{"formula": "FeMo12Si3", "sg": "Pmmm, orthorhombic", "xc": "r²SCAN", "NN Mo–Mo separation [Å]": 2.43, "dNN(Mo–Si) [Å]": 2.73, "dNN(Mo–Fe) [Å]": 2.74}